Sr3UZr2N6 in C2/m / r²SCAN / states at Fermi level with spin-orbit coupling: 0.23 per eV per atom
LaGeBi in Cmcm / r2SCAN+rVV10 / states at Fermi level with spin-orbit coupling: 0.31 per eV per atom
Sr3UPu2P6 in C2/m / r2SCAN+rVV10 / states at Fermi level with spin-orbit coupling: 0.74 per eV per atom
Fe2TaTe3 in P2_1/m / r2SCAN+rVV10 / states at Fermi level with spin-orbit coupling: 0.21 per eV per atom
SrCu4BiP2 in P4/mmm / r²SCAN / states at Fermi level with spin-orbit coupling: 0.30 per eV per atom
HfMn4Ge6 in Fmm2 / r²SCAN / states at Fermi level with spin-orbit coupling: 0.56 per eV per atom
Pd7AgTe2 in I4/mmm / r²SCAN / states at Fermi level with spin-orbit coupling: 0.53 per eV per atom
PtIn3 in Cmcm / r²SCAN / states at Fermi level with spin-orbit coupling: 0.24 per eV per atom
Sr2Rh4SnGe3 in P-4m2 / r²SCAN / states at Fermi level with spin-orbit coupling: 0.46 per eV per atom
Sc4W2Ga3C3 in C2/c / r²SCAN / states at Fermi level with spin-orbit coupling: 0.37 per eV per atom
Ba5Pt2In in Immm / r²SCAN / states at Fermi level with spin-orbit coupling: 0.93 per eV per atom
Ta2VPt in Ama2 / r²SCAN / states at Fermi level with spin-orbit coupling: 0.83 per eV per atom / cohesive energy with spin-orbit coupling: 6.68 eV/atom
TaVAl in Amm2 / r²SCAN / states at Fermi level with spin-orbit coupling: 0.64 per eV per atom / cohesive energy with spin-orbit coupling: 5.51 eV/atom
CrPt6Cu in P4/mmm / r²SCAN / states at Fermi level with spin-orbit coupling: 1.07 per eV per atom / cohesive energy with spin-orbit coupling: 5.01 eV/atom
Hf6FeZn2 in P-62m / r²SCAN / states at Fermi level with spin-orbit coupling: 1.12 per eV per atom / cohesive energy with spin-orbit coupling: 4.96 eV/atom
La2Au3Zn5 in Ibam / r²SCAN / states at Fermi level with spin-orbit coupling: 0.52 per eV per atom
HfFeGe in Pnma / r²SCAN / states at Fermi level with spin-orbit coupling: 0.28 per eV per atom
Ca2AgZn3Sn4 in P-4m2 / r²SCAN / states at Fermi level with spin-orbit coupling: 0.25 per eV per atom
CuMnSb2Se5 in Cmc2_1 / r2SCAN+rVV10 / states at Fermi level with spin-orbit coupling: 0.33 per eV per atom
Pt2AuBi8 in C2/m / r2SCAN+rVV10 / states at Fermi level with spin-orbit coupling: 0.55 per eV per atom
CuPtAsO6 in P-31c / r²SCAN / states at Fermi level with spin-orbit coupling: 0.39 per eV per atom
WRhZn in P4/nmm / r²SCAN / states at Fermi level with spin-orbit coupling: 0.30 per eV per atom / cohesive energy with spin-orbit coupling: 4.99 eV/atom
Ta4AlC2P in P-6m2 / r²SCAN / states at Fermi level with spin-orbit coupling: 0.35 per eV per atom / cohesive energy with spin-orbit coupling: 7.22 eV/atom
Rb2Au3Sn2 in P2_1/c / r²SCAN / states at Fermi level with spin-orbit coupling: 0.30 per eV per atom